Computed values

Compound	Symmetry	Case	Method	Remark	Result
C14H8Ag2N8	P-1	-	r2SCAN+rVV10 shifted to the HSE06 gap	-	threshold energy for direct absorption of 1 per micrometer 3.15 eV; calculated absorption onset energy minus bandgap 0.19 eV; threshold energy for direct absorption of 10 per micrometer 4.35 eV; direct-transition absorption coefficient α(589 nm) 0.00 per μm; ideal solar cell efficiency for a 0.5 μm thick absorber with direct absorption only 3.2 %
CuSc2Ti5O14	P-1	-	r2SCAN+U	-	average volume per atom 11.8 A^3/atom
MoVSi	P4/nmm	-	r2SCAN	-	ρλ figure of merit for c-axis transport 33.09 10⁻¹⁶ Ω m²
ML MoS2/TiC (100)	-	-	r2SCAN+rVV10 with HSE06 band edges	this method failed a lab check: a barrier's change between two contacts, against spectra	Schottky barrier height for electrons 0.502 eV; Schottky barrier height for holes 1.58 eV
Rb2CuAuCl2Br4	I4/mmm	under 1.5 GPa pressure	evGW0@PBEsol	doubtful	calculated band gap Eg 0.84 eV
amorphous As19S44Se37	-	-	r2SCAN+rVV10	a learned potential made the glass	harmonic lattice specific heat CV at 500 K 0.419 J g⁻¹ K⁻¹; harmonic lattice specific heat CV at 600 K 0.423 J g⁻¹ K⁻¹
GaAl2N3	P3m1	-	r2SCAN	-	average volume per atom 10.7 A^3/atom
GeSi4Se6	F-43m	-	r2SCAN	-	density 3.62 g/cc
Sm3Rh4Sn13	Pm-3n	-	r2SCAN	-	Rh–Sn nearest-neighbor distance 2.66 Å; closest Sn–Sn contact distance 2.98 Å; Sm–Sn nearest-neighbor distance 3.41 Å
C16H14Cl2N2O2	P-1	-	r2SCAN+rVV10	-	effective electron mass at 29° to the [1−10] direction 3.3 m_0; effective electron mass at 2° to the [110] direction 3.8 m_0; effective mass of electrons along the crystallographic c axis 46 m_0
LaMnNi2	R-3m	-	r2SCAN	metallic, and in good metals electrons carry most of the heat	bulk/shear modulus ratio 2.51; longitudinal sound velocity 4.24 km s⁻¹; transverse speed of sound 2.16 km s⁻¹; average sound speed v_avg 2.42 km s⁻¹; ΘD 273 K; glass limit of κ_lat 0.68 W/m-K
Ga2Al3N3P2	R3m	-	SevenNet-0 (machine-learned potential)	-	lowest zone-centre optic mode frequency (negative when imaginary) 48.18 cm⁻¹
CaCePt2As2	P-3m1	-	r2SCAN	-	density of states at the Fermi level 0.74 per eV per atom
Tl2Mn2SnS6	C2/m	-	r2SCAN	-	Tl 6s orbital occupancy per atom 1.8; occupied Tl 6s band centre relative to EF -5.03 eV; Tl 6p orbital occupancy per atom 1.0; Mn 3d orbital occupancy per atom 5.2; occupied Mn 3d band centre relative to EF -3.55 eV; Sn 5s orbital occupancy per atom 1.2
MgPd5Se	P4/mmm	-	r2SCAN	-	mean imaginary part of the interband dielectric function from 800 to 2500 nm 45
O3-type sodium chromium disulfide	-	-	r2SCAN	-	electron band mass 0.76 m_0